{"compound": "TaNb6Co6", "space_group": "R-3m, No. 166", "method": "DFT-r2SCAN", "energy above the ground-state hull [meV/atom]": 34, "cohesive energy (E_coh) [eV/atom]": 5.86, "density of states at the Fermi level [per eV per atom]": 0.91, "unrenormalised electronic heat capacity coefficient [mJ/(mol K²)]": 27.8, "mass density [g/cm^3]": 9.77, "formation enthalpy with spin-orbit coupling [eV/atom]": -0.101}
{"compound": "SrFe4Al8", "space_group": "I4/mmm", "method": "DFT-r2SCAN", "energy above the ground-state hull [meV/atom]": 13, "cohesive energy (E_coh) [eV/atom]": 4.03, "density of states at the Fermi level [per eV per atom]": 0.48, "unrenormalised electronic heat capacity coefficient [mJ/(mol K²)]": 14.7, "mass density [g/cm^3]": 4.38}
{"compound": "LaMgPd4Sb2", "space_group": "R-3m, No. 166", "method": "DFT-r2SCAN", "energy above the ground-state hull [meV/atom]": 80, "cohesive energy (E_coh) [eV/atom]": 4.17, "density of states at the Fermi level [per eV per atom]": 0.38, "unrenormalised electronic heat capacity coefficient [mJ/(mol K²)]": 7.12, "mass density [g/cm^3]": 8.75, "formation enthalpy with spin-orbit coupling [eV/atom]": -0.770}
{"compound": "HfCo4As2", "space_group": "P42/mnm", "method": "DFT-r2SCAN", "energy above the ground-state hull [meV/atom]": 73, "cohesive energy (E_coh) [eV/atom]": 4.77, "density of states at the Fermi level [per eV per atom]": 0.34, "unrenormalised electronic heat capacity coefficient [mJ/(mol K²)]": 5.60, "mass density [g/cm^3]": 10.18, "formation enthalpy with spin-orbit coupling [eV/atom]": -0.335}
{"compound": "SrNbS3", "space_group": "Pm-3m", "method": "PBEsol+DMFT", "Sommerfeld coefficient γ [mJ/(mol K²)]": 3.965}
{"compound": "La2Ru2Si", "space_group": "C2/c, No. 15", "method": "DFT-r2SCAN", "energy above the ground-state hull [meV/atom]": 82, "cohesive energy (E_coh) [eV/atom]": 5.56, "density of states at the Fermi level [per eV per atom]": 0.60, "unrenormalised electronic heat capacity coefficient [mJ/(mol K²)]": 7.10, "mass density [g/cm^3]": 7.81}
{"compound": "Y4GaSbN", "space_group": "Cmcm, No. 63", "method": "DFT-r2SCAN", "energy above the ground-state hull [meV/atom]": 85, "cohesive energy (E_coh) [eV/atom]": 4.94, "density of states at the Fermi level [per eV per atom]": 0.57, "unrenormalised electronic heat capacity coefficient [mJ/(mol K²)]": 9.38, "mass density [g/cm^3]": 5.54, "formation enthalpy with spin-orbit coupling [eV/atom]": -1.135}
{"compound": "WFe5", "space_group": "P-62m, No. 189", "system": "lattice fixed to that of WNi5", "method": "PBEsol+DMFT", "Sommerfeld coefficient γ [mJ/(mol K²)]": 30.066}